r2SCAN+rVV10 and r2SCAN run on Nd₂(C₃H₂O₆)₃·6H₂O in R32, No. 155 finished: hole–LO-phonon Fröhlich coupling α_h = 6.86, mean polar LO phonon energy = 62 meV
r2SCAN run on Ti₄Ta₂WMo₂ in P1̄, No. 2 finished: V/N = 16.6 Å³ per atom
r2SCAN run on La₄InSi₃ in Pmm2, No. 25 finished: rigidity modulus = 38.8 GPa, elastic modulus = 96.8 GPa, Poisson ratio = 0.25, theoretical density = 5.65 g/cc, bulk modulus −V(∂P/∂V) = 63.6 GPa, A_U = 0.43
HSE06 run on Fr₂NpCl₆ in P3̄m1, No. 164 finished: calculated smallest valence-to-conduction band separation at the same k-point = 3.70 eV
r2SCAN+rVV10 and r2SCAN run on BaAg₂SnSe₂S₂ in C2, No. 5 finished: single-crystal elastic constant C44 = 17.7 GPa, single-crystal elastic constant C55 = 15.6 GPa, single-crystal elastic constant C66 = 12.2 GPa, single-crystal elastic constant C15 = -12.4 GPa, single-crystal elastic constant C25 = -2.8 GPa, single-crystal elastic constant C35 = -9.1 GPa
HSE06+BSE run on rock-salt CaO in Fm3̄m, No. 225, uniaxial strain ∥ [110]: -3% finished: lowest direct exciton binding energy = 0.462 eV, lowest dipole-allowed exciton energy = 5.063 eV, n at 589 nm including e–h interaction = 2.012; vs measured: unstrained CaO (lime, Fm-3m): refractive index 1.838 (at 589 nm)
r2SCAN run on LiScGaZr₂N₅ in P3m1, No. 156 finished: rigidity modulus = 91 GPa, elastic modulus = 227 GPa
HSE06 run on NaCuIn₂Se₄ in Ama2, No. 40 (remark: doubtful: it includes the strain energy of another functional's geometry) finished: configurational energy (I4̄2m ordering taken as zero) = 47.10 meV/atom